First-principles data

According to r2SCAN+U+rVV10, nickel sulphate in P2_1/m (at a temperature of 300 K) has a median heat-carrier speed in the least thermally conductive direction of 1.7 km/s and a median relaxation time of heat-carrying phonons along the lowest-κ direction of 14 ps.

At the r2SCAN level, Sr3Au2Ga4 in C2/m shows a Fermi-level DOS including spin-orbit effects of 0.48 per eV per atom.

At the r2SCAN level, amorphous Co67B12Fe11Ta10 (remark: a learned potential made the glass; some cells are partly ordered) shows a density ρ of 9.77 g/cm³.

According to r2SCAN, Ag2Zn4Ga in C2/m has an Ag 4d orbital occupancy per atom of 9.8, an occupied Ag 4d band center relative to the Fermi level of -5.60 eV, a Zn 3d orbital occupancy per atom of 10, an occupied Zn 3d band center relative to the Fermi level of -7.96 eV, a Ga 4s orbital occupancy per atom of 1.5 and an occupied Ga 4s band center relative to the Fermi level of -7.34 eV.